Formula; Space group; System; Method; Surface energy [J/m2]
Ga16PdSr7Te16Se16; P2; (210) surface plane; DFT (r2SCAN); 0.34